Calculated properties

compound & space group & case & theory & half the trace of the surface stress tensor (tensile positive) [N/m] \\
\hline
rock-salt SnTe & Fm-3m & (111) surface, ending in half a plane of Sn over Te & r2SCAN+rVV10 & 0.3 \\
orthorhombic CaNbO$_{3}$(001) slab & Pnma, orthorhombic & top layer 2 O, then O & r2SCAN & 2.5 \\
Cs-I(110) slab & - & top layer Cs, then Cs & r2SCAN & 0.0 \\
hexagonal Nb$_{3}$VSe$_{6}$(10$\bar{1}$0) slab & P6$_{3}$22, hexagonal & top layer a half layer of Nb$_{2}$Se$_{4}$, then Nb$_{2}$VSe$_{4}$ & r2SCAN & 0.0 \\
CrP4 & C2/c & (001) surface, ending in 2 P over Cr & r2SCAN & 0.3 \\
orthorhombic YAgSe$_{2}$(001) slab & P2$_{1}$2$_{1}$2$_{1}$, orthorhombic & top layer Se, then YAg, Se and Se & r2SCAN & 0.3 \\
tetragonal BaScCo$_{4}$P$_{4}$(101) slab & P4/mmm, tetragonal & top layer P, then P and Co & r2SCAN & 0.7 \\
tetragonal Ba$_{4}$CaMg(101) slab & P4/mmm, tetragonal & top layer Ba, then Ba and CaMg & r2SCAN & 0.3 \\
MgAl2 & I41/amd & (101) surface, ending in Mg over Al, Mg and Al & r2SCAN & 1.9 \\
C14H10Li2O6 & P21/c & (10-2) surface, ending in H over H and 2 C & r2SCAN+rVV10 & 0.0 \\
monoclinic YScTe$_{3}$(001) slab & P2$_{1}$/m, monoclinic & top layer Te, then Y & r2SCAN+rVV10 & 0.3 \\
tetragonal FePt$_{2}$Zn(100) slab & P4/mmm, tetragonal & top layer a half layer of Pt, then FeZn & r2SCAN & 1.7 \\
cubic Mg(211) slab & Im$\bar{3}$m, cubic & top layer a half layer of Mg, then Mg & r2SCAN & 0.9 \\
triclinic FeC$_{6}$H$_{2}$O$_{4}$N$_{2}$·2H$_{2}$O(110) slab & P$\bar{1}$, triclinic & top layer 2 H, then O and FeC$_{6}$H$_{2}$O$_{4}$N$_{2}$ & r2SCAN+rVV10 & 0.2 \\
Bi2Te2O7 & C2/m & (001) surface, ending in half a plane of O over Te & r2SCAN & -0.4 \\
Na6ZnSn2 & C2/m & (001) surface, ending in Na over Na and Sn & r2SCAN & 0.2 \\
monoclinic Ba$_{2}$ZnSbP(001) slab & P2$_{1}$/m, monoclinic & top layer Ba, then Sb & r2SCAN+rVV10 & 0.2 \\
AgPO3 & P21/c & (10-2) surface, ending in O over O and AgO & r2SCAN & 0.5 \\
orthorhombic BaGdAuSe$_{3}$(130) slab & Cmcm, orthorhombic & top layer Au, then BaSe & r2SCAN+rVV10 & 0.6 \\
hexagonal YCuIn(10$\bar{1}$0) slab & P$\bar{6}$2m, hexagonal & top layer a half layer of YCuIn, then In & r2SCAN & 0.8 \\
cubic HfSn(100) slab & P2$_{1}$3, cubic & top layer HfSn, then HfSn & r2SCAN & 0.6 \\
monoclinic LiMn$_{2}$O$_{4}$(110) slab & C2/m, monoclinic & top layer a half layer of Mn, then Li & r2SCAN+U & 0.9 \\
orthorhombic Sr$_{2}$ScGeSe$_{5}$(100) slab & Cmc2$_{1}$, orthorhombic & top layer a half layer of Sr$_{2}$ScGeSe$_{5}$, then Sr$_{2}$ScGeSe$_{5}$ & r2SCAN+rVV10 & -0.2 \\
BaMg4Ge3 & P4/mmm & (102) surface, ending in Mg over Ge & r2SCAN & 0.8 \\
GdNiAl2 & Cmcm & (100) surface, ending in GdNiAl2 over GdNiAl2 & r2SCAN & 1.8 \\
CsUZrTe5 & Pmma & (010) surface, ending in half a plane of Cs over 2 Te & r2SCAN+rVV10 & 0.0 \\
beta-PtO$_{2}$(100) slab & Pnnm, orthorhombic & top layer O, then Pt & r2SCAN & 1.7 \\
orthorhombic Sc$_{4}$ZrN$_{5}$(010) slab & Immm, orthorhombic & top layer Sc$_{4}$ZrN$_{5}$, then Sc$_{4}$ZrN$_{5}$ & r2SCAN & 3.1 \\
hexagonal NiSe(10$\bar{1}$0) slab & - & top layer Se, then 2 Ni & r2SCAN & 1.7 \\
monoclinic Ag$_{2}$SiS$_{3}$(010) slab & P2$_{1}$/c, monoclinic & top layer Ag, then S, a half layer of S, S, Si and Ag & r2SCAN & -0.5 \\
tetragonal LaPt$_{2}$Ge$_{2}$(100) slab & - & top layer LaPt$_{2}$Ge$_{2}$, then LaPt$_{2}$Ge$_{2}$ & r2SCAN & 2.3 \\
tetragonal WMo(001) slab & P4/nmm, tetragonal & top layer a half layer of Mo, then WMo & r2SCAN & 4.6 \\